Simulation summary

Within DFT (r2SCAN), Pd20In4B3 [P-3m1] is found to have a unit cell volume (27 atoms) of 400.7 Å³.
Within DFT (r2SCAN), Y<sub>6</sub>RhPd<sub>2</sub> [P2<sub>1</sub>/c, no. 14] is found to have a cell volume V of 485.1 Å³ and a number of formula units Z of 2.
1T-SnSe<sub>2</sub> [P-3m1, no. 164] was studied in DFT (LDA), where its volume of the conventional unit cell (Z = 1) equals 74.06 Å³ and its volume per atom equals 24.69 Å³.
Within DFT (r2SCAN), Ba<sub>2</sub>Sr<sub>6</sub>Au [Fm-3m, no. 225] is found to have a unit cell volume (Z = 4) of 1936 Å³.
Within PET-OMat-S (machine-learned potential), MnSnNP [P3m1, no. 156] is found to have a unit cell volume of 68.89 Å³, a number of atoms in the cell of 4 and a volume per atom of 17.22 Å³.
Within DFT (LDA), Pb<sub>2</sub>SeTe [P4/mmm, no. 123] is found to have a unit cell volume of 121.1 Å³ and a number of formula units Z of 1.
La<sub>3</sub>MgRu<sub>9</sub>Rh<sub>6</sub>InAs<sub>48</sub> [R-3, no. 148] was studied in DFT (r2SCAN), where its unit cell volume (hexagonal axes) equals 3790 Å³, its number of atoms in the cell equals 204 and its volume per atom equals 18.58 Å³.
FePd2Ni [P2/m] was studied in DFT (LDA), where its conventional cell volume (Z = 1) equals 50.34 Å³.
TaNbVMo [Imm2, no. 44] was studied in DFT (r2SCAN), where its unit cell volume (Z = 2) equals 130.2 Å³.
Within PET-OMat-S (machine-learned potential), RuFe [Pm-3m, no. 221] is found to have a unit cell volume of 25.91 Å³ and a number of formula units Z of 1.
Within MACE-MPA-0 (machine-learned potential), Rb3RhO4 [I4/mmm] is found to have a unit cell volume of 329.4 Å³ and a number of atoms in the cell of 16.
Within DFT-PBEsol, In<sub>2</sub>GaAlN<sub>2</sub>P<sub>2</sub> [Pm, no. 6] is found to have a unit-cell volume of 282.9 Å³ and a number of formula units Z of 2.